Computed values

Pt3GeSi5 [Imm2], element: Pt | r2SCAN, with a core hole | mean Pt 4f7/2 binding energy with a core hole 73.63 eV | range of the Pt 4f7/2 binding energies over the sites 0.09 eV